Computed values

Crystal; Space group; Method; Volume [Å³ per atom]
CsSrBiO3; P63mc, hexagonal; r²SCAN; 21.3
CoTeSeBr2; Pm, monoclinic; r2SCAN+rVV10; 25.1